DFT results

We ran HSE06 on ZnMgSe<sub>2</sub> [Pmc2<sub>1</sub>] and found that its conventional cell volume is 197.6 Å³ and its number of formula units Z is 2.
When ScBiSr<sub>2</sub>O<sub>6</sub> [P2<sub>1</sub>/c] is calculated with r2SCAN, the conventional cell volume is 276.2 Å³ and the number of formula units Z is 2.
We ran SevenNet-l3i5 (machine-learned potential) on Ba2MnB2O6 [R-3m] (remark: not the ground state) and found that its conventional cell volume (hexagonal axes) is 445.7 Å³ and its number of atoms in the cell is 33.
When Sc<sub>6</sub>AsPS<sub>4</sub> [C2/m] is calculated with PBEsol, the conventional cell volume (Z = 2) is 424.6 Å³.
When rock salt magnesium sulphide is calculated with PBE, the conventional cell volume is 142.6 Å³, the number of formula units Z is 4 and the volume per atom is 17.83 Å³.
We ran r2SCAN+rVV10 on CuTi<sub>2</sub>Sb<sub>3</sub> [P-4m2] and found that its conventional cell volume is 117.1 Å³ and its number of atoms in the cell is 6.
We ran PET-MAD-S 1.6 (machine-learned potential) on W<sub>2</sub>TiCN<sub>2</sub> [P-6m2] and found that its conventional cell volume (Z = 1) is 60.66 Å³.
We ran PBEsol on BST 50/50 (BaSrTi<sub>2</sub>O<sub>6</sub>) [Imm2] and found that its conventional cell volume (20 atoms) is 245.2 Å³.
When rutile tungsten(IV) oxide is calculated with r2SCAN, the conventional cell volume is 66.00 Å³ and the number of formula units Z is 2.
When CdHgZn4S2Te4 [C222] is calculated with Stillinger-Weber (force field), the conventional cell volume (24 atoms) is 645.4 Å³.
When Mo<sub>4</sub>W<sub>3</sub>Ta [Pmmm] is calculated with HSE06, the conventional cell volume (8 atoms) is 126.7 Å³.
We ran r2SCAN on Mo<sub>13</sub>Nb<sub>3</sub> [Amm2] and found that its conventional cell volume is 512.8 Å³, its number of atoms in the cell is 32 and its volume per atom is 16.03 Å³.
We ran PBEsol on SnPtCa [P-62m] and found that its conventional cell volume (Z = 3) is 194.2 Å³.
When TaIn<sub>7</sub>Se<sub>20</sub> [P1] is calculated with r2SCAN+rVV10, the conventional cell volume is 808.4 Å³ and the number of formula units Z is 1.
We ran PBE on AsSeI [P2<sub>1</sub>/c] and found that its conventional cell volume is 418.4 Å³, its number of atoms in the cell is 12 and its volume per atom is 34.87 Å³.
We ran r2SCAN on Al<sub>4</sub>NiSc [Cmcm] and found that its conventional cell volume is 384.2 Å³ and its number of formula units Z is 4.